## InGa<sub>3</sub>Te<sub>3</sub>S (P3m1, trigonal)
PET-OMAD-S+D3(BJ) (machine-learned potential) results
lowest optical phonon at the zone centre (negative if imaginary): 23.42 cm⁻¹

## NdB6 (Pm-3m)
DFT (r2SCAN) results
density: 4.93 g/cm³
energy above competing phases: -94 meV/atom
states at Fermi level: 0.10 per eV per atom
experimental value: density = 4.93 g/cm³

## YScO<sub>3</sub> (R-3, rhombohedral), n-type conduction
HSE06+SOC results
Seebeck coefficient at 600 K (doping 1e+18 per cm³): -789 μV/K
Seebeck coefficient at 600 K (doping 1e+19 per cm³): -591 μV/K
Seebeck coefficient at 600 K (doping 1e+20 per cm³): -393 μV/K
Seebeck coefficient at 600 K (doping 1e+21 per cm³): -205 μV/K

## Sn2(PO4)Cl (Ama2)
DFT (r2SCAN) results
highest mode slope: 6.7 cm-1/GPa
highest mode Gruneisen parameter: 0.19
least Gruneisen parameter of modes from 50 cm-1: -0.1
bulk modulus: 31 GPa

## Sr<sub>2</sub>CuO<sub>2</sub>Br<sub>2</sub> (I4/mmm, tetragonal)
hybrid DFT (HSE06) results
sizes of the largest moments within atomic spheres (Cu): 0.67 μB

## Ba<sub>2</sub>SrThTe<sub>7</sub> (Imm2, orthorhombic)
r²SCAN+rVV10 results
energy above hull: 52 meV/atom
cohesive energy: 4.27 eV/atom
density: 6.01 g/cm³
formation energy with spin-orbit coupling: -1.516 eV/atom

## SrLaMnTiO6 (P1)
r²SCAN+U results
nearest neighbours (Ti–O): 1.85 Å
nearest neighbours (Mn–O): 1.93 Å
nearest neighbours (La–O): 2.39 Å
nearest neighbours (Sr–O): 2.46 Å

## SrSn<sub>2</sub>Te<sub>3</sub> (P-3m1, trigonal)
rev-vdW-DF2 results
elastic constant C13: 29.95 GPa
elastic constant C33: 61.67 GPa
elastic constant C44: 38.31 GPa
Poisson's ratio (Hill average): 0.241
longitudinal speed of sound in a polycrystal: 3.607 km/s
transverse speed of sound in a polycrystal: 2.107 km/s

## Fe<sub>2</sub>AuAl (P4mm, tetragonal)
DFT (r2SCAN) results
formation energy: -0.1 eV per atom

## Ni<sub>3</sub>Pt (I4/mmm, tetragonal)
DFT (r2SCAN) results
percent change of axes for 1 percent of volume (a): 0.34
percent change of axes for 1 percent of volume (c): 0.31

## Zn2YLaAs2O2 (#99)
DFT (r2SCAN) results
gap slope with pressure: -8.0 meV/GPa
computed gap slope with log volume: 0.61 eV
computed least direct gap slope with log volume: 0.61 eV
hydrostatic bulk modulus: 76.4 GPa

## YCuP, (11-20)-oriented film, about 8 Å thick, orientation given in the ordered crystal's axes, with gold in place of the outermost copper
HISS results
density of states within about 0.2 eV of the Fermi level: 0.320 states/eV per atom

## La4HfN5 (I4)
DFT (r2SCAN) results
quadrupole coupling size (Hf): 2225 MHz
highest NQR line (Hf): 477 MHz

## SnSe<sub>2</sub>(211) surface (Pa-3, cubic)
r²SCAN+rVV10 results
surface energy: 0.2 J/m²

## RuPt<sub>2</sub>Zn (I-4m2, tetragonal)
PET-OMat-S (machine-learned potential) results
lowest optical phonon at the zone centre (negative if imaginary): 124.6 cm⁻¹

## Mn5CP2 (C2/m)
r²SCAN+rVV10 results
formation energy: -0.4 eV per atom

## RbCu<sub>2</sub>VS<sub>4</sub> (Ama2, orthorhombic), substitutional barium impurity at the rubidium site (Ba<sub>Rb</sub>), in the growth limit that most favours this defect
r²SCAN with HSE06 band edges results
remark: further charges may be stable
formation energy with Fermi level at valence band top (charge +1): -1.01 eV
formation energy with Fermi level at valence band top (charge 0): 0.50 eV

## Ba4Pd3Pt (Pmm2)
DFT (r2SCAN) results
reflectance (450 nm): 40 %
reflectance (550 nm): 43 %
reflectance (633 nm): 41 %
reflectance (650 nm): 41 %

## VAu5 (Cmmm), (110) surface, ending in half a plane of Au over Au and V
DFT (r2SCAN) results
work function: 4.7 eV

## Sc<sub>2</sub>Cu<sub>2</sub>Ge<sub>3</sub> (Cmcm, orthorhombic)
DFT (r2SCAN) results
nearest neighbours (Cu–Ge): 2.38 Å
nearest neighbours (Sc–Ge): 2.83 Å

## Y<sub>8</sub>CuAl<sub>3</sub>(0001) surface (P6<sub>3</sub>mc, hexagonal), Y termination above Cu
DFT (r2SCAN) results
work function: 3.1 eV

## ScAu4 (I4/m), +2.4% uniaxial strain along [110], other dimensions held
PET-OMat-S (machine-learned potential) results
lowest optical phonon at the zone centre (negative if imaginary): 63.01 cm⁻¹

## Ba<sub>2</sub>TmNbO<sub>6</sub> (Fm-3m, cubic), barium vacancy defect (VBa)
r²SCAN with HSE06 band edges results
remark: further charges may be stable
unpaired electrons (charge +2): 0.00
unpaired electrons (charge 0): 0.00
unpaired electrons (charge -1): 1
unpaired electrons (charge -2): 0.00

## ScAgAu<sub>3</sub> (Cm, monoclinic)
DFT (r2SCAN) results
nearest neighbours (Sc–Au): 2.87 Å
nearest neighbours (Ag–Au): 2.88 Å